DFT results

CsFe2PTe [No. 107]; DFT (r2SCAN); unit-cell volume (Z = 2): 257.1 Å³
MgHf(BO3)2 [No. 148]; r2SCAN+rVV10; unit-cell volume (hexagonal axes, 30 atoms): 291.3 Å³
SrLa2Rh2 [No. 12]; DFT (r2SCAN); unit-cell volume (20 atoms): 622.2 Å³
alpha-Bi; DFT (LDA); unit-cell volume (hexagonal axes, 6 atoms): 200.5 Å³
InGaTe2 [No. 166]; MS1; unit-cell volume (hexagonal axes): 326.5 Å³; number of formula units Z: 3; volume per atom: 27.21 Å³
TiTcSb [No. 216]; DFT (r2SCAN); unit-cell volume (12 atoms): 237.1 Å³
CsFeZrSe3 [No. 63]; r2SCAN+rVV10; unit-cell volume (Z = 4): 639.1 Å³
Ag2N2C2SO [No. 6]; r2SCAN+D3(BJ); unit-cell volume (8 atoms): 130.8 Å³
Cs2VOF5 [No. 107]; DFT (r2SCAN); unit-cell volume (18 atoms): 360.9 Å³
LaInS2 [No. 194]; MACE-MPA-0 (machine-learned potential); unit-cell volume: 237.9 Å³; number of atoms in the cell: 8
Hf2Sn [No. 139]; MACE-MPA-0 (machine-learned potential); unit-cell volume: 129.9 Å³; number of formula units Z: 2
Y5Cu4Bi3 [No. 164]; DFT (r2SCAN); unit-cell volume: 297.4 Å³; number of formula units Z: 1
Hg2Tl4SeO [P2/m]; DFT (r2SCAN) (remark: doubtful: it relaxed to a cell whose proportions differ from the given one's by over 8%); unit-cell volume: 239.5 Å³; number of formula units Z: 1
Cd2ZnS2Se [No. 119]; MACE-MPA-0 (machine-learned potential); unit-cell volume (12 atoms): 302.4 Å³
C2H5N7O4 [No. 14]; r2SCAN+D3(BJ); unit-cell volume (Z = 4): 659.9 Å³
HfVSnS6 [No. 8]; PET-OMat-S+D3(BJ) (machine-learned potential); unit-cell volume: 364.6 Å³; number of atoms in the cell: 18
La24Ti11SnO60 [No. 6]; DFT (r2SCAN); unit-cell volume (96 atoms): 1495 Å³; volume per atom: 15.57 Å³
Fe3Ni3Pt2 [No. 47]; DFT (r2SCAN); unit-cell volume: 99.52 Å³; number of atoms in the cell: 8
V4Ru3Ir [Pmmm]; DFT (r2SCAN); unit-cell volume (8 atoms): 108.9 Å³
FeCo9Pt2 [No. 156]; MACE-MPA-0 (machine-learned potential); unit-cell volume: 145.5 Å³; number of atoms in the cell: 12
NaTh [No. 65]; DFT (r2SCAN); unit-cell volume (Z = 2): 134.2 Å³
ordered AgCuAl3.5In0.5 [No. 42]; DFT (r2SCAN); unit-cell volume: 849.6 Å³; number of atoms in the cell: 48; volume per atom: 17.70 Å³
Cu2ZnAl2 [No. 59]; DFT (PBEsol); unit-cell volume (10 atoms): 142.8 Å³
Nb3VNi8 [Immm]; DFT (PBEsol) (remark: doubtful: it relaxed to a cell whose proportions differ from the given one's by over 8%); unit-cell volume (24 atoms): 298.0 Å³
antiperovskite Sc3InN; DFT (r2SCAN); unit-cell volume (Z = 1): 88.40 Å³
La3Mg3Ru2 [No. 123]; r2SCAN+rVV10; unit-cell volume (8 atoms): 197.4 Å³
ordered Cs0.5NaLi1.5Bi [No. 156]; PET-MAD-S 1.6+D3(BJ) (machine-learned potential); unit-cell volume: 251.5 Å³; number of atoms in the cell: 8
CoIr5 [No. 65]; DFT (r2SCAN); unit-cell volume: 165.2 Å³; number of formula units Z: 2
CaZnSSe [No. 160]; DFT (PBEsol); unit-cell volume (hexagonal axes, 12 atoms): 315.0 Å³
Ru [Fm-3m]; DFT (PBEsol); unit-cell volume (4 atoms): 53.48 Å³; volume per atom: 13.37 Å³
CsI3 [No. 166]; r2SCAN+rVV10; unit-cell volume (hexagonal axes, Z = 3): 546.4 Å³
Ta2MoSiC4 [P3m1]; vdW-DF3-opt2; unit-cell volume: 103.1 Å³; number of formula units Z: 1; volume per atom: 12.88 Å³